DFT results

Calculations on BiSbSSe2 [P3m1] with optPBE-vdW yield a volume of the unit cell (5 atoms) of 144.8 Å³.

Calculations on Ga2Ge2O7 [#15] with r2SCAN yield a volume of the conventional unit cell of 532.4 Å³, a number of atoms in the cell of 44 and a volume per atom of 12.10 Å³.

Calculations on CoNi5Al9 [#146] with PET-OMat-S (machine-learned potential) yield a unit cell volume (hexagonal axes) of 620.5 Å³ and a number of formula units Z of 3.

Calculations on titanium(IV) oxide [#12] with r2SCANh yield a volume of the conventional unit cell (48 atoms) of 574.1 Å³.

With PBEsol, we obtain for Al2Ni [Immm] a conventional cell volume (Z = 2) of 79.50 Å³.

With r2SCAN, we obtain for La2AlGaO6 [R-3] a unit-cell volume (hexagonal axes, 30 atoms) of 340.3 Å³ and a volume per atom of 11.34 Å³.

With HSE06, we obtain for InGaAs2 [#115] a volume of the unit cell of 205.0 Å³, a number of formula units Z of 2 and a volume per atom of 25.63 Å³.

With HSE06, we obtain for CaHgO2 [#166] a unit-cell volume (hexagonal axes) of 209.6 Å³ and a number of atoms in the cell of 12.

With PET-MAD-S 1.6 (machine-learned potential), we obtain for In2NP [#26] a cell volume (8 atoms) of 160.8 Å³.

With HSE06, we obtain for In6O [#166] a cell volume V (hexagonal axes) of 1285 Å³, a number of atoms in the cell of 42 and a volume per atom of 30.59 Å³.

With r2SCAN, we obtain for NaHf2SnB3 [P-6m2] a cell volume V of 417.8 Å³ and a number of atoms in the cell of 28.

Calculations on MgIrCuGa [#216] with MACE-MPA-0 (machine-learned potential) yield a unit cell volume (Z = 4) of 230.7 Å³.

Calculations on Ba2F5 [#166] with r2SCAN+rVV10 yield a unit cell volume (hexagonal axes) of 741.7 Å³, a number of atoms in the cell of 42 and a volume per atom of 17.66 Å³.

Calculations on B2 MgY [Pm-3m] with PBE yield a volume of the conventional unit cell of 54.96 Å³ and a number of atoms in the cell of 2.

Calculations on Ag2Ga2SeSTe2 [#1] with MS-PBEl yield a cell volume V of 216.0 Å³ and a number of formula units Z of 1.

With r2SCAN+rVV10, we obtain for HgGaS2Cl [#58] a volume of the conventional unit cell of 471.4 Å³ and a number of formula units Z of 4.

Calculations on monoclinic Cu2SiS3 [#9] with CHGNet 0.3.0 (machine-learned potential) yield a volume of the unit cell of 426.7 Å³, a number of formula units Z of 4 and a volume per atom of 17.78 Å³.

With r2SCAN+rVV10, we obtain for Ba(OH)2·H2O [Cm] a cell volume (16 atoms) of 160.0 Å³.

With HSE06, we obtain for Sr2BiBr [#166] a volume of the conventional unit cell (hexagonal axes) of 459.8 Å³, a number of atoms in the cell of 12 and a volume per atom of 38.32 Å³.

With SCAN+rVV10, we obtain for Ag2CoAl3 [#123] a unit cell volume of 84.78 Å³ and a number of formula units Z of 1.

Calculations on LaYRu4P4 [#123] with r2SCAN yield a conventional cell volume of 166.9 Å³ and a number of atoms in the cell of 10.

Calculations on RbSbF5 [P1] with r2SCAN+rVV10 yield a volume of the unit cell of 239.8 Å³ and a number of atoms in the cell of 14.

With r2SCAN+rVV10, we obtain for C20H14ClFeNO2 [#2] a volume of the unit cell (78 atoms) of 768.3 Å³.

Calculations on KNi2Sb2P2 [#71] with PET-MAD-S 1.6 (machine-learned potential) yield a volume of the conventional unit cell of 312.6 Å³, a number of atoms in the cell of 14 and a volume per atom of 22.33 Å³.

Calculations on Y2ScGa3O9 [P63] with HSE06 yield a cell volume (30 atoms) of 353.6 Å³.

Calculations on AgCu2GaTe4 [#121] with r2SCAN+rVV10 yield a volume of the unit cell (Z = 2) of 433.3 Å³.

Calculations on NaHf2S4 [#10] with r2SCAN yield a cell volume of 155.3 Å³, a number of formula units Z of 1 and a volume per atom of 22.19 Å³.

Calculations on discandium trisulfide [#70] with SevenNet-l3i5 (machine-learned potential) yield a cell volume of 1721 Å³, a number of formula units Z of 16 and a volume per atom of 21.51 Å³.

Calculations on InGa4AlP6 [#156] with PET-OMAD-S (machine-learned potential) yield a unit cell volume of 252.4 Å³ and a number of atoms in the cell of 12.

Calculations on Fe3Ga [Immm] with LDA yield a unit cell volume (8 atoms) of 87.21 Å³.

With r2SCAN+D3(BJ), we obtain for SnSe5 [C2/m] a volume of the unit cell of 303.3 Å³ and a number of atoms in the cell of 12.

With r2SCAN, we obtain for B2 nickel monoaluminide [#221] a volume of the conventional unit cell (Z = 1) of 23.48 Å³.